TaMoN(001) grown on KMgF3(100) / r2SCAN+rVV10 (remark: this method failed a lab check: work of separation) / W_sep 0.628 J/m2
Y5Ge3(10-10) grown on BaBiO3(010) / r2SCAN+rVV10 (remark: this method failed a lab check: work of separation) / W_sep 4.41 J/m2
As2Te3(100) grown on CaF2(111) / r2SCAN+rVV10 / W_sep 0.175 J/m2 / minimum atom–atom distance between film and substrate 3.07 Å / interface dipole Δ -0.0796 eV
AlGaN2(010) [wurtzite (10-10)] grown on AgGaSe2(103) / r2SCAN+rVV10 / W_sep 1.39 J/m2 / minimum atom–atom distance between film and substrate 1.91 Å / interface dipole Δ -0.55 eV
LaMg2(110) grown on RbTbS2(10-14) / r2SCAN+rVV10 (remark: this method failed a lab check: work of separation) / W_sep 0.807 J/m2
Li2CeP2(10-11) grown on Sb2Se3(100) / r2SCAN+rVV10 / W_sep 0.45 J/m2 / minimum atom–atom distance between film and substrate 2.26 Å / interface dipole Δ -0.98 eV
Fe(110) on ScPO4(100) (zircon structure) / r2SCAN+rVV10 (remark: this method failed a lab check: a work of adhesion's change between two substrates) / W_sep 1.00 J/m2 / Wad (capped at 2γ_metal) 1.00 J/m2 / Young's contact angle 130 deg
ScAlN2(010) [wurtzite (10-10)] grown on SrTe(100) / r2SCAN+rVV10 / W_sep 0.73 J/m2 / minimum atom–atom distance between film and substrate 2.72 Å / interface dipole Δ -0.51 eV
MgSiAs2(001) grown on CdGeAs2(100), lattice match 3 / r2SCAN+rVV10 / W_sep 2.12 J/m2 / d_min across the interface 2.29 Å / interface dipole Δ 0.60 eV
Pd5B2(11-1) grown on ZrTe3(001) / r2SCAN+rVV10 / W_sep 1.18 J/m2 / minimum atom–atom distance between film and substrate 2.60 Å / contact potential difference (CPD) -0.20 eV
Ni3Sn4(001) grown on AlInAs2(100) [zincblende (110)] / r2SCAN+rVV10 (remark: this method failed a lab check: work of separation) / W_sep 1.21 J/m2
I41/amd ScPO4(100) on P63/mmc CuScO2(10-10) / r2SCAN+rVV10 / W_sep 0.48 J/m2 / minimum atom–atom distance between film and substrate 2.39 Å / interface dipole Δ -0.55 eV
AuSn4(010) grown on ErAs(100) / r2SCAN+rVV10 / W_sep 0.89 J/m2 / minimum atom–atom distance between film and substrate 2.49 Å / contact potential difference (CPD) 0.11 eV
P-4m2 Ga2AsP(112) [zincblende (110)] on Ia-3 Dy2O3(110) / r2SCAN+rVV10 / W_sep 1.46 J/m2 / minimum atom–atom distance between film and substrate 1.92 Å / interface dipole Δ 2.84 eV
P4/nmm ThOTe(001) on F-43m InP(100) / r2SCAN+rVV10 / W_sep 0.571 J/m2 / minimum atom–atom distance between film and substrate 3.07 Å / interface dipole Δ -0.0258 eV
FeAs2(101) grown on monoclinic Ga2O3(100), lattice match 2 / r2SCAN+rVV10 / W_sep 0.615 J/m2 / minimum atom–atom distance between film and substrate 2.48 Å / interface dipole Δ 0.263 eV